Simulation summary

r2SCAN meta-GGA predicts that Y₂AsS in R-3m, No. 166 has a highest phonon energy ħω_max of 33 meV.
PBEsol+SOC predicts that Cu₃SbSe₄ in I-42m, No. 121 has a highest phonon energy ħω_max of 27 meV.
r2SCAN meta-GGA gives ScRu₆P₄ in P-6m2, No. 187 a highest phonon energy ħω_max of 56 meV.
r2SCAN meta-GGA predicts that YNiP in P6₃/mmc, No. 194 has a highest phonon energy ħω_max of 47 meV.